First-principles data

Within SevenNet-l3i5+D3(BJ) (machine-learned potential), Hf2SnS4Se2 in P3m1, trigonal (-0.75% biaxial strain in the (0001) plane) is found to have an average volume per atom of 22.7 Å^3/atom.

C3H5N3S in P21/c, monoclinic was studied in r2SCAN+rVV10 shifted to the HSE06 gap, where its refractive index at 589 nm for light polarized at 45° to a equals 1.62, its index of refraction for b-polarized light (589 nm) equals 1.87 and its n at 589 nm along the indicatrix axis 16° from the crystallographic c axis equals 1.91.

Within MACE-MPA-0 (machine-learned potential), ordered Ta1.5Nb0.5Ni in Fmm2, orthorhombic is found to have a GH of 58.06 GPa, an aggregate Young's modulus Y (VRH) of 160.4 GPa, a maximum phonon frequency at Γ (simulation cell) of 246.2 cm^-1, an alloy formation enthalpy from the I4/mcm parent compounds Ta2Ni and Nb2Ni of -2.348 meV per atom, a Poisson's ratio (Voigt–Reuss–Hill average) of 0.381 and a polycrystalline longitudinal sound velocity of 4.793 km s⁻¹.

Within r²SCAN, Ba2IrAgZn6 in Fm-3m is found to have an average partial charge on barium by Bader partitioning of 1.25 e, an average partial charge on iridium by Bader partitioning of -1.40 e, an average partial charge on silver by Bader partitioning of -0.88 e and an average partial charge on zinc by Bader partitioning of -0.04 e.